{"formula": "Fm-3m SrF2(110) on I-42d MgGeP2(100)", "xc": "r2SCAN+rVV10 with HSE06 band edges", "valence band step from MgGeP2 to SrF2 [eV]": -3.97, "conduction band step from MgGeP2 to SrF2 [eV]": 3.02}